Calculated properties

With r²SCAN, we obtain for a (100)-oriented surface of lithium calcium gallium nitride LiCaGaN2 (P21/c, #14) (terminated by LiGa over N, from the bulk band edges) a surface electron affinity of 0.98 eV.
Calculations on a nanosheet of magnesium molybdate (C2/c, #15) (1-layer) with r2SCAN+D3(BJ)-ATM yield a surface electron affinity of 4.73 eV.
Calculations on a (100)-oriented surface of intermetallic TiAuIn (F-43m, #216) (terminated by Au over TiIn, from the bulk band edges) with r²SCAN yield a surface electron affinity of 4.35 eV.
Calculations on a (100)-oriented surface of lutetium cadmium sulfide Lu2CdS4 (Fd-3m, #227) (terminated by a half layer of Cd over 2 S, from the bulk band edges) with HSE06 yield a surface electron affinity of 4.26 eV.
With r2SCAN+rVV10, we obtain for a (10-2)-oriented surface of As2S3O12 (P21/c, #14) (terminated by O over a half layer of O and O, from the bulk band edges) a surface electron affinity of 3.55 eV.
With HSE06, we obtain for a (010)-oriented surface of ordered CdSe0.2Te0.8 (Imm2, #44) (d_slab = 11.3 Å) a surface electron affinity of 3.86 eV.
With HSE06, we obtain for the (10-10) surface of Mg2SeTe (R-3m) (10.4 Å film) a surface electron affinity of 3.68 eV.
Calculations on the (110) surface of AgGaSeS (I212121) (ending in S over AgGa, from the bulk band edges) with HSE06 yield a surface electron affinity of 4.48 eV.
With HSE06, we obtain for a (112)-oriented surface of calcium tin telluride CaSn4Te5 (I4/mmm, #139) (terminated by a half layer of CaTe over SnTe, from the bulk band edges) a surface electron affinity of 3.45 eV.
Calculations on a (211)-oriented surface of alpha-manganese tetrafluoride (terminated by F over F and 3 F, from the bulk band edges) with r2SCAN+U yield a surface electron affinity of 7.68 eV.
Calculations on a nanosheet of SnSiS2Se2 with LDA yield an electron affinity of 5.62 eV.
Calculations on a (100)-oriented surface of barium hydroxybromide (Pnma, #62) (terminated by Br over O, from the bulk band edges) with HSE06 yield a surface electron affinity of 2.01 eV.
With r²SCAN, we obtain for a (100)-oriented surface of MgRb2ClBr3 (Immm, #71) (d_slab = 12.5 Å) a surface electron affinity of 1.63 eV.
Calculations on a (001)-oriented surface of potassium zirconium fluoride KZrF5 (Immm, #71) (d_slab = 9.1 Å) with LDA yield a surface electron affinity of 3.84 eV.
Calculations on a (11-20)-oriented surface of thallium cadmium chromium chloride TlCdCrCl6 (P312, #149) (d_slab = 6.5 Å) with r²SCAN yield a surface electron affinity of 5.52 eV.
With HISS+SOC, we obtain for a nanosheet of In4S2Se3Te (remark: doubtful) an electron affinity of 5.46 eV.
With r²SCAN, we obtain for a (100)-oriented surface of Ba9Ge4O (I4/m, #87) (terminated by BaO over Ge, from the bulk band edges) a surface electron affinity of 2.01 eV.
With vdW-DF3-opt2, we obtain for a (100) film of InGaN2 (about 8 Å thick ({11-20} on the underlying hexagonal axes)) an electron affinity of 5.08 eV.
With PBEsol, we obtain for a (11-20)-oriented surface of Al3InP2Sb2 (P3m1, #156) (d_slab = 8.3 Å) a surface electron affinity of 3.94 eV.
With HSE06, we obtain for the (110) surface of Ag2SnTeS2 (Cmc21) (ending in AgSnTeS over Ag, from the bulk band edges) a surface electron affinity of 4.66 eV.
With r²SCAN, we obtain for the (01-12) surface of CaIn2HfO6 (R3) (ending in O over O and 2 In, from the bulk band edges) a surface electron affinity of 3.34 eV.
Calculations on a (110)-oriented surface of zinc beryllium telluride ZnBeTe2 (I-42d, #122) (terminated by Te over ZnBe, from the bulk band edges) with HSE06 yield a surface electron affinity of 2.88 eV.
Calculations on a (100)-oriented surface of barium calcium copper nitride BaCa4Cu2N4 (P4/ncc, #130) (terminated by a half layer of Ba over CaN, from the bulk band edges) with HSE06 yield a surface electron affinity of 1.18 eV.
Calculations on a (101)-oriented surface of tetragonal yttrium oxyfluoride (terminated by OF over Y, from the bulk band edges) with r²SCAN yield a surface electron affinity of 0.84 eV.